First-principles data

When BaSrCuO3 (C2/m) (at 300 K) is calculated with r²SCAN, the lattice thermal conductivity (a) is 5.6 W/(m K), the lattice thermal conductivity (b) is 6.4 W/(m K) and the lattice thermal conductivity (c) is 4.4 W/(m K). We ran HSE06 on Al_{Si}-Mg_{Si} in β-Si₃N₄ (P6₃/m) and found that its net spin moment (charge 0) is 1 μB, its net spin moment (charge -1) is 0 μB, its net spin moment (charge -2) is 1 μB and its net spin moment (charge -3) is 0 μB. We ran HSE06 on tetragonal U₃Si (remark: doubtful: it includes the strain energy of another functional's geometry) and found that its formation energy is -0.3 eV per atom. When U3Si (I4/mcm) is measured, the formation enthalpy is -22 kcal/mol (298 K). When HfZrGe₂O₈ (Cm) is calculated with PBEsol, the lowest optical phonon at the zone centre (negative if imaginary) is 88.93 cm⁻¹, the mean electronic relative permittivity is 4.256 and the long-wavelength refractive index (mean over directions) is 2.063. We ran r²SCAN on ScHf₂Sn₂ (P4/mbm) and found that its quadrupole coupling size (Hf) is 552 MHz, its highest NQR line (Hf) is 118 MHz, its field gradient Vzz (Sn) is 8.29 ×10²¹ V/m² and its field gradient's asymmetry (Sn) is 0.15. We ran HSE06 on the point defect Va_{Al} in Sr₃Al₃Ge₂SbO₁₄ (P321) and found that its transition level above valence band (-1/-2) is 2.38 eV, its transition level below conduction band (-1/-2) is 3.09 eV, its transition level above valence band (-2/-3) is 2.64 eV and its transition level below conduction band (-2/-3) is 2.83 eV. When Cd2P3I (C2/c) is calculated with r²SCAN with spin–orbit coupling, the undoped conductivity over relaxation time (900 K) is 0.0014 ×10¹⁸ per Ω m s. When CaV₂O₆ (C2/m) is calculated with r²SCAN, the density is 3.57 g/cm³, the energy above competing phases is 7 meV/atom and the cohesive energy is 5.97 eV/atom. We ran r²SCAN on chlorine in an interstitial site at the 4H-SiC(0001)/Ti₃SiC₂(0001) interface (3.05×10¹⁴ per cm²) (remark: a lone dopant may differ; an idealized interface; this method failed its lab check on Si and Ge) and found that its energy relative to the main interface site (as an interstitial, in the interior of 4H-SiC) is 5.81 eV, its energy relative to the main interface site (as an interstitial, in the interface) is 0.00 eV and its energy relative to the main interface site (as an interstitial, in the interior of Ti3SiC2) is -1.22 eV. When CsTlBr2 (R-3m) is calculated with HSE06+BSE, the binding energy of the lowest direct exciton is 0.599 eV, the energy of the lowest bright exciton is 3.700 eV and the refractive index at 589 nm with excitons is 2.092. We ran HSE06 with spin–orbit coupling on the junction between indium arsenide and GaAsSb (50% Sb) grown on InAs(001) and found that its electron barrier from the first layer into the second is 0.447 eV, its hole barrier from the first layer into the second is -0.448 eV, its calculated first layer's gap is 0.300 eV and its calculated second layer's gap is 0.299 eV. When Ba₃MnPu₂O₉ (P321) is calculated with r²SCAN+U, the mean Bader charge (Ba) is 1.59 e, the mean Bader charge (Mn) is 1.67 e, the mean Bader charge (Pu) is 2.49 e and the mean Bader charge (O) is -1.27 e.